Calculated properties

DFT (r2SCAN) run on La2Pt4Al3Ge (P-4m2, No. 115) (remark: metallic, and in good metals electrons carry most of the heat) finished: B/G ratio = 6.05, longitudinal sound velocity = 3.88 km s⁻¹, shear wave velocity = 1.43 km s⁻¹, average sound speed v_avg = 1.62 km s⁻¹, characteristic Debye temperature Θ = 180 K, minimal lattice thermal conductivity (k_min) = 0.52 W/mK
DFT (r2SCAN) run on Ca2Ir5InSi2 (P4/mbm) finished: unscreened intraband plasma energy = 3.73 eV, minimum Drude plasma frequency over polarization directions = 2.77 eV, lowest plasmon energy = 18.21 eV, quasi-static Q_LSPR (−ε1/ε2) at 633 nm = 0.10, αs (opaque sample) = 42 %, light transmittance τv of a 10 nm layer = 28 %
DFT (r2SCAN) run on WPt2Au (P4/mmm, No. 123) finished: n(W 5d) per atom summed over filled states = 4.9, centre of gravity of the occupied W 5d states with respect to the Fermi energy = -3.50 eV, n(Pt 5d) per atom summed over filled states = 8.9, centre of gravity of the occupied Pt 5d states with respect to the Fermi energy = -3.89 eV, n(Au 5d) per atom summed over filled states = 9.7, centre of gravity of the occupied Au 5d states with respect to the Fermi energy = -4.18 eV
r2SCAN+rVV10 run on CuCrP2Se6 (C2, No. 5) (remark: the magnetic order is undecided) finished: maximum magnetic moment on an individual atom = 2.92 μ_B, net magnetization = 0.16 T, min(E_non-FM) − EFM = 0.0 meV per magnetic atom
r2SCAN+rVV10 run on RbNa5I6 (C2/m, No. 12) finished: mean Bader atomic volume of rubidium = 27.4 Å^3, mean Bader atomic volume of sodium = 10.6 Å^3, mean Bader atomic volume of iodine = 57.4 Å^3
DFT (r2SCAN) run on K2ZrAs2O6 (P-3m1, No. 164) finished: average Bader charge of K = 0.85 e, average Bader charge of Zr = 2.72 e, average Bader charge of As = 1.74 e, average Bader charge of O = -1.31 e
r2SCAN+rVV10 run on ErReB4 (Pbam, No. 55), partner: Cu(001), face: (0 0 1) finished: interfacial adhesion work W_adh with Cu(001) at the r²SCAN+rVV10 level = 4.09 J/m^2
RPA+ on r2SCAN's orbitals run on SiC, Al migration by the vacancy mechanism, 4H, on Si's site, paired with a vacancy of Si, charge -1, unpaired electrons: 2 (remark: r2SCAN's gap at that k-point is only 0.46 eV in one structure, and the RPA is unsure at small gaps; The program warned of lost_moment; this method missed its lab check) finished: hopping barrier within the (0 0 1) plane = 5.38 eV
hybrid DFT (HSE06) run on WTi3C4 (I4/mmm), (100) surface, 4.3 Å film (remark: doubtful) finished: near-Fermi-level density of states (DOS, window half-width ≈ 0.2 eV) = 0.262 states/eV per atom
r2SCAN+rVV10 run on Mo2TeSe2S (P3m1, No. 156) finished: 400–700 nm absorption cross section per volume of a sphere in water in the small-particle limit = 6.2 μm²/μm³, 700–1350 nm absorption cross section per volume of a sphere in water in the small-particle limit = 0.82 μm²/μm³
PET-OMat-S (machine-learned potential) run on Pd6Ag5Bi (Cmmm, No. 65) finished: ΔEf = -0.12 eV/atom
r2SCAN+rVV10 run on PtSnTe4 (P2/m) finished: volume = 28.3 Å³/atom
r2SCAN+rVV10 run on BaTeS3 (Pnma, No. 62), (011) surface, top layer a half-occupied layer of Te, then S, from the bulk band edges finished: surface electron affinity = 3.43 eV
r2SCAN+rVV10 run on AcIr2In2 (I4/mmm) finished: total magnetic moment per atom = 0.00 μ_B/atom
PET-OMat-S (machine-learned potential) run on TaNb3Ru6 (Amm2) finished: isotropic aggregate VS = 2.423 km s⁻¹, Debye temperature (elastic) = 322.8 K
DFT (r2SCAN) run on Rb2PtCd (Cmcm, No. 63), (111) surface finished: electron work function = 1.96 eV
r2SCAN+U run on RbCrUO6 (P21/c, No. 14) finished: hole effective mass along b = 19 m_0
r2SCAN+U and HSE06 run on AlMoO4 (Cmmm, No. 65) finished: static dielectric constant = 38.3
DFT (r2SCAN) run on Hf2In4Ga (P4/mbm, No. 127), (210) surface finished: E_surf = 1.23 J/m^2
r2SCAN+rVV10 run on Al2(CN2)3 (R-3c, No. 167) finished: volume = 10.5 Å³/atom
DFT (r2SCAN) run on BaSn3 (P63/mmc, No. 194) finished: highest phonon frequency ω_max = 142 cm-1, phonon band center = 81 cm-1, θD (from mean phonon frequency) = 155 K, maximum phonon gap width Δω_max = 0 cm-1, zero-point energy (ZPE) = 15.1 meV per atom, cV(298 K) = 0.199 J/g·K
r2SCAN+U run on MnScO3 (P21/c), at 300 K finished: lattice thermal conductivity = 2.9 W/mK, isotopically pure lattice thermal conductivity = 2.9 W/mK, κ_lat (grain size 100 nm) = 2.7 W/mK, lattice thermal diffusivity αL = 0.95 mm²/s, isochoric heat capacity per unit volume = 3.00 MJ/(m³ K), heat-capacity-weighted anharmonic linewidth-to-frequency ratio in percent = 4.1
DFT (r2SCAN) run on CaCu4Ga (P-6m2, No. 187) (remark: metallic, and in good metals electrons carry most of the heat) finished: electronic thermal conductivity LσT at 300 K (Wiedemann–Franz) = 84 W/mK, B/G ratio = 2.33, longitudinal sound velocity = 4.87 km s⁻¹, shear wave velocity = 2.55 km s⁻¹, average sound speed v_avg = 2.85 km s⁻¹, characteristic Debye temperature Θ = 342 K, minimal lattice thermal conductivity (k_min) = 0.90 W/mK
PBEsol + spin-orbit coupling run on Hf2Zr2C3 (C2/m, No. 12) finished: phonon energy at 50% accumulation of the 77 K electrical resistivity = 19 meV
r2SCAN+rVV10 run on P63/mmc AuSn(0001) on C2/c GdNbO4(010) finished: shortest film–substrate distance = 2.28 angstrom, interface dipole potential = -0.0555 eV
r2SCAN+rVV10 shifted to the HSE06 gap run on K3PaCl7 (Cm, No. 8) finished: zero-frequency electronic refractive index = 1.62, optical dielectric constant = 2.62, 589 nm refractive index = 1.64, zero-frequency electronic birefringence Δn(0) = 0.022, Δn at 589 nm = 0.026, Abbe number = 46
DFT (r2SCAN) run on Sr2HfNbO6 (C2/m) finished: magnitude of e²qQ/h at the Hf site = 240 MHz, highest nuclear quadrupole resonance frequency of hafnium = 50.7 MHz, Nb-site Vzz = 0.86 ×10²¹ V/m², (Vxx − Vyy)/Vzz at the Nb site = 0.09, magnitude of e²qQ/h at the Nb site = 6.65 MHz, highest nuclear quadrupole resonance frequency of niobium = 1.11 MHz
HSE06 + spin-orbit coupling run on Lu2MgGe2 (P4/mbm, No. 127) finished: intrinsic Seebeck coefficient along the a axis at 300 K = 6 μV/K, intrinsic Seebeck coefficient along the a axis at 600 K = 11 μV/K, intrinsic Seebeck coefficient along the a axis at 900 K = 15 μV/K, intrinsic c-axis thermopower at 300 K = 1 μV/K, intrinsic c-axis thermopower at 600 K = 0 μV/K, intrinsic c-axis thermopower at 900 K = -2 μV/K
DFT (r2SCAN) run on Mg3MoPd12 (P4/mmm, No. 123) finished: bulk elastic modulus = 157 GPa
DFT (r2SCAN) run on TmBi2O4I (P4/mmm, No. 123), at 300 kelvin finished: median phonon mean free path for heat conduction = 18 nm, median vg of heat-carrying phonons = 1.9 km s⁻¹, median τ of heat-carrying phonons = 10 ps
DFT (r2SCAN) run on CoNi3 (P4/mmm, No. 123) finished: bulk elastic modulus = 222 GPa
r2SCAN+U run on BaSrCrAmO6 (C2/c, No. 15) finished: effective hole mass along a direction tilted 20° from the normal to the a–b plane = 1.9 m_0, hole mass 20° off the a-axis = 2.0 m_0